Simulation summary

Compound; Space group; Case; Theory; Empty surface states below conduction bottom [eV]; Tensile surface stress averaged over directions [N/m]
CrTaF₆(001) slab; I4/mmm; top layer F, then CrTaF₄; DFT-r2SCAN; 0.12; 0.3
BaPdWO6; P312; (11-20) surface, ending in O over O; DFT-r2SCAN; 1.34; 0.0
Mg2GaPN4; Pmn21; (230) surface, ending in MgGa (out of Mg4Ga2P2N4) over N, N, Mg3GaP2N4 (out of Mg4Ga2P2N4) and N; DFT-r2SCAN; 0.55; 0.4
Ba2H3Br; P-3m1; (0001) surface, ending in half a plane of Br over Ba; DFT-r2SCAN; 0.12; -0.2
Sr5Si2N6; C2/c; (110) surface, ending in N over Sr; DFT-r2SCAN; 0.95; -0.3
Bi₃ScSe₆(100) slab; P2₁/m; top layer BiSe, then Se; r2SCAN+rVV10; 0.16; 0.7